DFT results

- Hg5In2S8 (space group I-4m2): r²SCAN+rVV10 cell volume V 759.3 Å³, number of formula units Z 2